Pnma Sr2Si(001) on Pna21 CdP2(100) was studied in r²SCAN+rVV10 with HSE06 band edges, where its valence band lineup (Sr2Si measured from CdP2) equals 0.799 eV and its conduction band lineup (Sr2Si measured from CdP2) equals -0.527 eV.
the P42/mnm MgF2(101)/R3m InSe(0001) heterojunction was studied in r²SCAN+rVV10 with HSE06 band edges, where its valence band lineup (MgF2 measured from InSe) equals -4.66 eV and its conduction band lineup (MgF2 measured from InSe) equals 3.85 eV.
the Ia-3d Y3Al5O12(110)/Pm-3m BaZrO3(110) heterojunction was studied in r²SCAN+rVV10 with HSE06 band edges, where its valence band lineup (Y3Al5O12 measured from BaZrO3) equals -0.460 eV and its conduction band lineup (Y3Al5O12 measured from BaZrO3) equals 1.11 eV.
Within r²SCAN+rVV10 with HSE06 band edges, the R3m MoS2(0001)/P21 Te2O5(001) heterojunction is found to have a valence band lineup (MoS2 measured from Te2O5) of 2.58 eV and a conduction band lineup (MoS2 measured from Te2O5) of 0.655 eV.
Within r²SCAN+rVV10 with HSE06 band edges, the F-43m CuCl(100)/Cmc21 Bi2SiO5(100) heterojunction is found to have a valence band lineup (CuCl measured from Bi2SiO5) of 2.65 eV and a conduction band lineup (CuCl measured from Bi2SiO5) of 1.28 eV.
the P4/nmm BiOBr(001)/P4mm BaTiO3(100) heterojunction was studied in r²SCAN+rVV10 with HSE06 band edges, where its valence band lineup (BiOBr measured from BaTiO3) equals -1.27 eV and its conduction band lineup (BiOBr measured from BaTiO3) equals -1.76 eV.
the P63/mmc WSe2(0001)/P4/nmm PrOCl(001) heterojunction was studied in r²SCAN+rVV10 with HSE06 band edges (remark: 4f levels left out), where its valence band lineup (WSe2 measured from PrOCl) equals 2.74 eV and its conduction band lineup (WSe2 measured from PrOCl) equals -1.74 eV.
the Pnma SnS(100)/R-3m KDyS2(10-14) heterojunction, lattice match 2 was studied in r²SCAN+rVV10 with HSE06 band edges (remark: 4f levels left out), where its valence band lineup (SnS measured from KDyS2) equals 1.10 eV and its conduction band lineup (SnS measured from KDyS2) equals -0.828 eV.
the P-3m1 MgI2(01-11)/R-3m Sr2NI(10-11) heterojunction, lattice match 2 was studied in r²SCAN+rVV10 with HSE06 band edges, where its valence band lineup (MgI2 measured from Sr2NI) equals -2.31 eV and its conduction band lineup (MgI2 measured from Sr2NI) equals -0.975 eV.
P63/mmc YSF(0001) on Immm K2PtS2(011) was studied in r²SCAN+rVV10 with HSE06 band edges, where its valence band lineup (YSF measured from K2PtS2) equals -2.17 eV and its conduction band lineup (YSF measured from K2PtS2) equals -1.04 eV.
Within r²SCAN+rVV10 with HSE06 band edges, the I4/mmm Tb2O2Te(103)/F-43m SiGe(110) heterojunction (remark: 4f levels left out) is found to have a valence band lineup (Tb2O2Te measured from SiGe) of -1.01 eV and a conduction band lineup (Tb2O2Te measured from SiGe) of -0.25 eV.
the F-43m TiNiSn(110)/I-42d AgAlSe2(101) heterojunction was studied in r²SCAN+rVV10 with HSE06 band edges, where its valence band lineup (TiNiSn measured from AgAlSe2) equals 1.18 eV and its conduction band lineup (TiNiSn measured from AgAlSe2) equals -0.533 eV.
Within r²SCAN+rVV10 with HSE06 band edges, the I-42d ZnCN2(110)/Fd-3m Ge(110) heterojunction is found to have a valence band lineup (ZnCN2 measured from Ge) of -2.30 eV and a conduction band lineup (ZnCN2 measured from Ge) of 1.94 eV.
the Pa-3 SrN2O6(111)/Fm-3m Li2Se(111) heterojunction was studied in r²SCAN+rVV10 with HSE06 band edges, where its valence band lineup (SrN2O6 measured from Li2Se) equals -4.68 eV and its conduction band lineup (SrN2O6 measured from Li2Se) equals -2.58 eV.
the F-43m GaAs(100)/I4/mmm Ba2HfS4(001) heterojunction was studied in r²SCAN+rVV10 with HSE06 band edges, where its valence band lineup (GaAs measured from Ba2HfS4) equals 2.06 eV and its conduction band lineup (GaAs measured from Ba2HfS4) equals 1.74 eV.
the P-3m1 BaMg2As2(0001)/Cmcm La3TaO7(110) heterojunction was studied in r²SCAN+rVV10 with HSE06 band edges, where its valence band lineup (BaMg2As2 measured from La3TaO7) equals 2.82 eV and its conduction band lineup (BaMg2As2 measured from La3TaO7) equals -0.539 eV.